DFT results

formula & space group & system & method & result \\
\hline
B-ditantalum pentoxide & - & substitutional Ir on the Ta site ($\mathrm{Ir_{Ta}}$) & r²SCAN with HSE06 band edges & (+/0) charge transition level above the VBM 1.83 eV; (+/0) charge transition level below the CBM 2.86 eV; (0/−) charge transition level above the VBM 2.33 eV; (0/−) charge transition level below the CBM 2.37 eV \\
magnesium tin phosphide MgSnP$_2$ & I$\bar{4}$2d, no. 122 & substitutional Co on the Sn site ($\mathrm{Co_{Sn}}$) & r²SCAN with HSE06 band edges & (+/0) charge transition level above the VBM 0.50 eV; (+/0) charge transition level below the CBM 1.59 eV; (0/−) charge transition level above the VBM 0.89 eV; (0/−) charge transition level below the CBM 1.21 eV; (−/2−) charge transition level above the VBM 1.26 eV; (−/2−) charge transition level below the CBM 0.83 eV \\
cubic perovskite CsCaF3 & Pm-3m & interstitial Ca & r²SCAN with HSE06 band edges & (2+/+) charge transition level above the VBM 7.72 eV; (2+/+) charge transition level below the CBM 1.52 eV \\
cadmium zinc sulfide CdZnS$_2$ & P$\bar{4}$m2, no. 115 & S on the Zn site ($\mathrm{S_{Zn}}$) & HSE06 & (−/2−) charge transition level above the VBM 1.86 eV; (−/2−) charge transition level below the CBM 0.68 eV \\